{"formula": "T2-MgAl2C2", "sg": "P-3m1", "xc": "DFT-LDA", "unit cell volume [Å³]": 55.53, "number of atoms in the cell": 5}
{"formula": "As6BeZn8", "sg": "Pmma, #51", "xc": "r2SCAN meta-GGA", "cell volume (60 atoms) [Å³]": 1187}
{"formula": "CuPt-type AsGa2Sb", "xc": "DFT (PBEsol)", "unit cell volume (hexagonal axes, 12 atoms) [Å³]": 307.1}
{"formula": "SrTeO4 (strontium tellurate)", "sg": "P2/c, #13", "xc": "DFT (PBEsol)", "unit cell volume (12 atoms) [Å³]": 174.3}
{"formula": "O12Tl6W", "sg": "R-3, #148", "xc": "r2SCAN meta-GGA", "unit cell volume (hexagonal axes, 57 atoms) [Å³]": 780.5}
{"formula": "Ga3V", "sg": "I4/mmm, #139", "xc": "PET-OMat-S (machine-learned potential)", "unit cell volume (Z = 2) [Å³]": 119.1}
{"formula": "BeWN2", "sg": "P-6m2", "xc": "r2SCAN meta-GGA", "conventional cell volume [Å³]": 41.08, "number of atoms in the cell": 4, "volume per atom [Å³]": 10.27}
{"formula": "FLuS", "sg": "R-3m, #166", "xc": "HSE06 hybrid DFT", "unit cell volume (hexagonal axes) [Å³]": 333.9, "number of formula units Z": 6}
{"formula": "NbSb2Si2Zr", "sg": "P4mm, #99", "xc": "WC", "unit-cell volume [Å³]": 113.1, "number of formula units Z": 1}
{"formula": "cubic boron phosphide", "xc": "PBE+D2", "cell volume (8 atoms) [Å³]": 92.07}
{"formula": "AgLiSe", "sg": "F-43m, #216", "xc": "PBE+D3(BJ)", "unit-cell volume [Å³]": 231.3, "number of formula units Z": 4}
{"formula": "Bi2I2NbSb", "sg": "P-6m2, #187", "xc": "DFT-LDA", "cell volume (6 atoms) [Å³]": 168.2, "volume per atom [Å³]": 28.03}
{"formula": "Ga2I4Sn", "sg": "C2/m, #12", "xc": "r2SCAN+rVV10", "volume of the conventional unit cell [Å³]": 526.3, "number of formula units Z": 2, "volume per atom [Å³]": 37.59}
{"formula": "Hf2ZrWN4", "sg": "Cmmm", "xc": "r2SCAN meta-GGA", "volume of the conventional unit cell [Å³]": 180.5, "number of atoms in the cell": 16}
{"formula": "Na4ScO2F3", "sg": "P63mc", "xc": "r2SCAN meta-GGA", "conventional cell volume (Z = 2) [Å³]": 237.4, "volume per atom [Å³]": 11.87}
{"formula": "BiNaO6Zr2", "sg": "P4/mmm, #123", "xc": "WC", "unit cell volume (10 atoms) [Å³]": 138.6, "volume per atom [Å³]": 13.86}
{"formula": "Sb2Se3 (antimony triselenide)", "sg": "Pnma, #62", "xc": "PBEsol+D3", "volume of the unit cell (Z = 4) [Å³]": 523.4}
{"formula": "Li2NbO6V", "sg": "R3, #146", "xc": "PET-OMAD-S (machine-learned potential)", "conventional cell volume (hexagonal axes, Z = 3) [Å³]": 297.8, "volume per atom [Å³]": 9.927}
{"formula": "rutile HfO2", "sg": "P42/mnm", "xc": "DFT (PBE)", "unit cell volume (Z = 2) [Å³]": 76.57}
{"formula": "Li5Lu3O10V2", "sg": "P-1, #2", "xc": "r2SCAN+U+rVV10", "unit-cell volume [Å³]": 209.6, "number of formula units Z": 1, "volume per atom [Å³]": 10.48}
{"formula": "AgF6Sn", "sg": "P-1, #2", "xc": "DFT (PBEsol)", "remark": "doubtful: two programs disagree under PBEsol", "volume of the conventional unit cell (8 atoms) [Å³]": 123.4}
{"formula": "CuHgO2", "sg": "P2_1/c, #14", "xc": "r2SCAN meta-GGA", "volume of the conventional unit cell (8 atoms) [Å³]": 104.6}
{"formula": "As2Se3 (arsenic selenide)", "sg": "C2/m, #12", "xc": "r2SCAN+rVV10", "unit cell volume (20 atoms) [Å³]": 483.8, "volume per atom [Å³]": 24.19}
{"formula": "AlLiMg2O4", "sg": "I-42m, #121", "xc": "DFT (PBEsol)", "volume of the unit cell [Å³]": 177.6, "number of atoms in the cell": 16}